Q: What does rev-vdW-DF2 give for fluorite-type SiO2 (Fm-3m)?
A: The unit cell volume is 95.78 Å³ and the number of formula units Z is 4.

Task: estimate the OFR2 result for hexagonal Al6 Co1 Ge2 (P-62m, #189).
Answer: unit cell volume 141.0 Å³ and number of formula units Z 1

Task: estimate the r2SCAN+rVV10 result for SmGa2 (P6/mmm).
Answer: unit cell volume 64.26 Å³ and number of atoms in the cell 3

Task: estimate the hybrid DFT (HSE06) result for tetragonal Al2 Cu1 Rh1 (P4/mmm, #123).
Answer: unit cell volume 52.70 Å³ and number of atoms in the cell 4